Simulation summary

At the DFT (r2SCAN) level, Cu4 K5 Sb6 Sn4 [R-3m, rhombohedral] (spin-restricted) shows a D_calc of 4.72 g cm⁻³, an atomisation energy per atom of 2.86 eV per atom and a DOS at E_F of 0.109 per eV per atom.
At the DFT (r2SCAN) level, Li6 O6 Re1 [P-1, triclinic] shows a D_calc of 4.43 g cm⁻³, a decomposition energy (negative if stable) of 21 meV atom⁻¹ and an atomisation energy per atom of 4.69 eV per atom.